Computed values

1. Ba2ZrSnO6 in P4/mmm: GGA-PBE electron band mass 0.28 m₀
2. LaScIn2O6 in P-3m1: GGA-PBEsol electron band mass 0.35 m₀
3. YGa$_{2}$AlAs$_{4}$ in Pm: GGA-PBE (remark: doubtful: the gap is so narrow that the bands may be inverted) electron band mass 0.05 m₀
4. Sc$_{2}$GaN$_{3}$ in Immm: GGA-PBE electron band mass 0.39 m₀
5. GaAlN$_{2}$ in R3m, -1.6% biaxial strain in the (0001) plane: GGA-PBEsol electron band mass 0.23 m₀
6. GaAl2PSb2 in Cm: LDA electron band mass 0.23 m₀
7. rutile SnO2 in P42/mnm, at 3 GPa: PBE+SOC electron band mass 0.19 m₀; vs experiment: SnO2 (P42/mnm) at ambient pressure: electron mass 0.3 m_e (density-of-states)
8. rock salt strontium sulfide in Fm$\bar{3}$m, +1% uniaxial strain along [001]: LAK (remark: doubtful) electron band mass 0.44 m₀
9. SrAlGeH in P3m1, +2% biaxial strain in the (0001) plane: GGA-PBE electron band mass 0.22 m₀
10. zinc blende aluminum phosphide in F$\bar{4}$3m, +0.5% biaxial strain in the (001) plane: GGA-PBEsol (remark: doubtful: the result may have an error that comes from the set-up or the analysis) electron band mass 0.33 m₀
11. MgCd$_{2}$Te$_{3}$ in I$\bar{4}$m2: PBE+D3(BJ) electron band mass 0.11 m₀
12. titanium orthosilicate in Cmmm: GGA-PBE electron band mass 0.83 m₀
13. O3-NaRhO$_{2}$, -1.5% biaxial strain in the (0001) plane: GGA-PBEsol electron band mass 0.79 m₀
14. rhombohedral perovskite potassium niobate: r2SCAN+rVV10 electron band mass 0.71 m₀
15. indium monotelluride in P$\bar{6}$m2, two-dimensional crystal, 3 layers: LDA electron band mass 0.10 m₀
16. GaYN$_{2}$ in P$\bar{4}$m2: GGA-PBEsol electron band mass 0.22 m₀